Crystal, Symmetry, Case, Functional, Result
Sr₃Pb₂SnTe₆, C2/m, H interstitial, "r²SCAN, against HSE06's band edges", "depth of the donor charge transition level from the CBM 1.12 eV; acceptor level above the VBM 0.78 eV; trap depth of the deepest defect level, relative to the nearest band edge 0.78 eV; H⁺ interstitial formation energy at the top of the valence band (chemical potential from H₂ gas) 1.06 eV"
Lu₂Hf₂O₇, C2/m, Al interstitial, "r²SCAN, against HSE06's band edges", "depth of the donor charge transition level from the CBM 0.74 eV; acceptor level above the VBM 5.03 eV; trap depth of the deepest defect level, relative to the nearest band edge 1.72 eV"
Zn₂TeSe, R3m, Sn replacing Se, "r²SCAN+rVV10, against HSE06's band edges", "depth of the donor charge transition level from the CBM 1.31 eV; acceptor level above the VBM 0.79 eV; trap depth of the deepest defect level, relative to the nearest band edge 0.76 eV"
cristobalite-like GeSe2, I-42d, interstitial N, "r²SCAN+rVV10, against HSE06's band edges", "depth of the donor charge transition level from the CBM 1.55 eV; acceptor level above the VBM 1.32 eV; trap depth of the deepest defect level, relative to the nearest band edge 1.05 eV"